Computed values

crystal, space group, case, experimental value, theory, result
CsHg2I5, R3, element: Cs, -, "a learned potential, harmonic, on a structure that the potential relaxed and DFT didn't", "upper-to-lower edge frequency ratio of the lowest phonon band gap (machine-learning potential, 1 if no gap) 1.68; zero-point energy from a machine-learned potential 11.9 meV/atom; vibrational contribution to the entropy at T = 298 K (ML potential) 491.2 J/(mol K); Cs-projected average phonon frequency ⟨ω⟩ (ML potential) 27 cm^-1; one-dimensional root-mean-square displacement of cesium at 298 K (MLIP) 0.319 Å"
rock-salt LaSe, Fm-3m, -, heat capacity = 11.757 cal/(mol K) (298 K), "PBEsol, quasi-harmonic to first order, at constant pressure, with the electrons' part, if any", heat capacity at constant pressure at 300 K by PBEsol 49.8 J/(mol K)
CsCuCd2Se3, "Ama2, no. 40", element: Cs, -, "a learned potential, harmonic, on a structure that the potential relaxed and DFT didn't", "upper-to-lower edge frequency ratio of the lowest phonon band gap (machine-learning potential, 1 if no gap) 1; zero-point energy from a machine-learned potential 20.6 meV/atom; vibrational contribution to the entropy at T = 298 K (ML potential) 322.7 J/(mol K); Cs-projected average phonon frequency ⟨ω⟩ (ML potential) 41 cm^-1; one-dimensional root-mean-square displacement of cesium at 298 K (MLIP) 0.204 Å"
NaBaSb, P-62m, -, -, "PBEsol, harmonic", "ratio of upper to lower edge frequency of the lowest phonon band gap (PBEsol, 1 if no gap) 1.2; phonon zero-point energy (ZPE) with the PBEsol functional 18.7 meV/atom; vibrational contribution to the entropy at T = 298 K from DFT-PBEsol 135.9 J/(mol K); constant-volume heat capacity at 298 K (PBEsol, harmonic approximation) 73.2 J/(mol K)"
Rh8Cu3AlSn4, "Pm-3m, no. 221", element: Sn, -, "r2SCAN, harmonic", r2SCAN ratio of the top to the bottom of the first phonon gap (1 if gapless) 1.12; phonon zero-point energy computed with the r2SCAN functional 29.9 meV/atom; vibrational contribution to the entropy at 298 K using the r²SCAN functional 538 J/(mol K); centroid of the Sn-projected phonon DOS calculated with r2SCAN 161 cm^-1; Sn-sublattice mean force constant at the r2SCAN level 204 N/m; one-dimensional root-mean-square displacement of tin at 0 K from r2SCAN 0.0325 Å
NiO, Fm-3m, -, heat capacity = 10.55 cal/(mol K) (295.94 K), "a learned potential, quasi-harmonic to first order, at constant pressure, on a structure that the potential relaxed and DFT didn't", C_p at 300 K (MLIP) 41.0 J/(mol K)
In2NP, P-4m2, -, -, PET-OMAD-S (machine-learned potential), min. optical phonon freq. at Γ (imag. as negative) 89.87 cm^-1; linear CTE α_avg (300 K) 5.212 ppm/K; heat-capacity-weighted average of the mode Grüneisen parameters at 300 K 0.799; heat capacity at constant pressure (300 K) 86.04 J/(mol K); absolute entropy at 298.15 K 111.72 J/(mol K)
Ba2CoNbO6, Fm-3m, -, -, "PBEsol, quasi-harmonic to first order, at constant pressure", heat capacity at constant pressure at 300 K by PBEsol 203 J/(mol K)
HfNbTe, P4/nmm, at: X, -, "r2SCAN+D4, harmonic", "r2SCAN ratio of the top to the bottom of the first phonon gap (1 if gapless) 1; phonon zero-point energy computed with the r2SCAN functional 24.2 meV/atom; vibrational contribution to the entropy at 298 K using the r²SCAN functional 116.4 J/(mol K); lattice specific heat at 298 K in the harmonic approximation (r2SCAN) 72.3 J/(mol K); lowest phonon frequency at the X point (r2SCAN, imaginary frequencies shown as negative) 76 cm^-1"
LaIr2Ge2, "P4/nmm, no. 129", -, -, "PBEsol, quasi-harmonic to first order, at constant pressure", heat capacity at constant pressure at 300 K by PBEsol 122.5 J/(mol K)
NaSi3BO8, "C2, no. 5", element: Na, -, "a learned potential, harmonic, on a structure that the potential relaxed and DFT didn't", "upper-to-lower edge frequency ratio of the lowest phonon band gap (machine-learning potential, 1 if no gap) 1.05; zero-point energy from a machine-learned potential 105.5 meV/atom; vibrational contribution to the entropy at T = 298 K (ML potential) 178 J/(mol K); Na-projected average phonon frequency ⟨ω⟩ (ML potential) 163 cm^-1"
Hf3ZrH4, "Cmmm, no. 65", element: H, -, "a learned potential, harmonic, at constant volume, on a structure that the potential relaxed and DFT didn't", "constant-volume heat capacity C_V at 298 K (MLIP, harmonic approximation) 104.0 J/(mol K)"